DFT results

r²SCAN gives YbCo6Ge6 (P6/mmm) an energy above the ground-state hull of 62 meV/atom, a cohesive energy of 4.31 eV atom⁻¹, a total DOS at the Fermi energy of 0.50 per eV per atom, a bare Sommerfeld coefficient of 15.5 mJ/(mol K²), a volumetric mass density of 9.18 g/cm3 and a ΔEf with SOC of -0.188 eV atom⁻¹. r²SCAN gives Y4MgRh (#216) an energy above the ground-state hull of 0.0 meV/atom, a cohesive energy of 4.34 eV atom⁻¹, a total DOS at the Fermi energy of 0.87 per eV per atom, a bare Sommerfeld coefficient of 12.30 mJ/(mol K²) and a volumetric mass density of 4.89 g/cm3. r2SCAN+DMFT at 600 K with a fixed double counting predicts that C54 TiSi2 (Fddd) has a minimum of the magnetic-ion character at the VBM and at the CBM (DMFT, 0 if gapless or if the gap is set by a wide band) of 0.00 % and an electronic heat capacity coefficient by DMFT of 2.64 mJ/(mol K²). When it is measured, the Sommerfeld coefficient is 3.36 mJ/(mol K²) (face-centred orthorhombic, single crystal, low-temperature heat capacity). PBEsol+DMFT gives the (10-10) surface of AuNiBi2 (P-3m1) (3.8 Å film) an electronic specific heat coefficient Cel/T of 3.040 mJ/(mol K²). PBEsol+DMFT gives TaRuCoZn (#216) an electronic specific heat coefficient Cel/T of 1.388 mJ/(mol K²). PBEsol+DMFT gives Sr2AuNi2 (#71) an electronic specific heat coefficient Cel/T of 8.060 mJ/(mol K²). PBEsol+DMFT predicts that La6FeCoC8 (#2) has an electronic specific heat coefficient Cel/T of 28.88 mJ/(mol K²). r²SCAN gives Zr4NbNi5Sn5 (#160) an energy above the ground-state hull of 13 meV/atom, a cohesive energy of 5.23 eV atom⁻¹, a total DOS at the Fermi energy of 0.28 per eV per atom, a bare Sommerfeld coefficient of 9.9 mJ/(mol K²), a volumetric mass density of 7.94 g/cm3 and a ΔEf with SOC of -0.647 eV atom⁻¹.